Calculated properties

Sn3NaSbTe5 (R3m, No. 160), 119Sn Mössbauer spectrum; r2SCAN+rVV10; average isomer shift relative to CaSnO3 or SnO2: 3.47 mm/s
Sn4GaIn7 (C2/m, No. 12), 119Sn Mössbauer spectrum; r2SCAN; average isomer shift relative to CaSnO3 or SnO2: 2.63 mm/s